First-principles data

Within r²SCAN, BiGeSbO6 (P-31c, trigonal) (at T = 600 K) is found to have a 50% quantile of the κL-weighted phonon frequency distribution of 69 cm-1 and a 90% quantile of the κL-weighted phonon frequency distribution of 371 cm-1. The (100) surface of MgInGaSe4 (I-4, tetragonal) was studied in r2SCAN+rVV10, where its specific surface energy equals 0.7 J m⁻².